Computed values

Rb$_3$PuCl$_6$ (P2$_1$/c, monoclinic) / r2SCAN+U / energy above the convex hull 18 meV atom⁻¹ / calculated density 3.35 g/cc
Na$_3$Ti$_2$O$_2$(PO$_4$)$_2$F (Fmm2, orthorhombic) / DFT (r2SCAN) / energy above the convex hull 5 meV atom⁻¹ / atomization energy per atom 5.52 eV/atom / calculated density 3.09 g/cc